With r2SCAN meta-GGA, we obtain for Al10Si2O19 (Pm) a refractive indices for light polarised (at θ = 57° from z and φ = 180° from x) of 1.605, a refractive indices for light polarised (at θ = 33° from z and φ = 0° from x) of 1.621 and a refractive indices for light polarised (along b) of 1.644. Calculations on Pd3CuF9 (Cc) with r2SCAN+U yield an electrons per atom (filled shells, Cu 3d) of 9.1, a band centre from the valence band top (filled shells, Cu 3d) of -4.26 eV, an electrons per atom (filled shells, Pd 4d) of 8.2, a band centre from the valence band top (filled shells, Pd 4d) of -1.96 eV, an electrons per atom (filled shells, F 2p) of 5.6 and a band centre from the valence band top (filled shells, F 2p) of -4.42 eV.